Calculated properties

Zn5Cu (space group P4/mmm), on the lattice of Ag5Cu by r2SCAN meta-GGA => DOS within ~0.2 eV of E_F 0.343 states/eV per atom
EuNiPb3 (space group I4mm) by BEEF-vdW => DOS within ~0.2 eV of E_F 0.451 states/eV per atom, near-E_F spin polarization 14.25 %, max. atomic spin moment m_s 6.656 μB
SSiTe (space group P2/m) by r2SCAN meta-GGA => DOS within ~0.2 eV of E_F 0.146 states/eV per atom
NbSSe3W (space group P3m1), under 2 GPa by HISS => DOS within ~0.2 eV of E_F 0.351 states/eV per atom